Compound  Symmetry  Case  Theory  Electronic heat capacity coefficient [mJ/(mol K²)]
orthorhombic Nb1 O2  Fmm2, no. 42  -  PBEsol+DMFT  6.690
tetragonal Ag4 Pd4 Pt1  I4/mmm, no. 139  -  PBEsol+DMFT  9.873
orthorhombic As1 Ni1 Sb1  Pmn2₁, no. 31  -  PBEsol+DMFT  3.567
(100) tetragonal Ge1 La1 Ti1 surface  P4/nmm, no. 129  8.2 Å thick layer  PBEsol+DMFT  10.080
orthorhombic B1 Cr1  Cmcm, no. 63  -  PBEsol+DMFT  4.036
tetragonal Co1 Pb2  I4/mcm, no. 140  -  PBEsol+DMFT  8.694
cubic Cu1 Ni1  Pm3̄m, no. 221  -  PBEsol+DMFT  16.908
cubic Ni4 Zn1 Zr1  F4̄3m, no. 216  under 2.5 GPa  PBEsol+DMFT  10.320